Computed values

compound, space group, functional, Re(ε) at 633 nm, imaginary part of the dielectric constant at a wavelength of 633 nm
YAg2Al5, "Immm, #71", r²SCAN, -2.3, 33
Ta6Mo5Zn, Immm, r²SCAN, -1.0, 28
ThNiIn, "P-62m, #189", r²SCAN, -0.07, 29
Sr2MnO3Br, "P4/nmm, #129", r2SCAN+U+rVV10, 3.8, 0.83
MoCoNi2, "I-4m2, #119", r²SCAN, 9.6, 42
HfPt5Ge, "P4/mmm, #123", r²SCAN, 19, 39
NbVPd, P-1, r²SCAN, -3.5, 31
IrPdGe2, "Pmc21, #26", r²SCAN, 7.2, 19